r²SCAN+rVV10 gives PbIn₂GaBr₅ (Cmc2₁, orthorhombic) a calculated SOC-corrected minimum direct gap of 1.74 eV.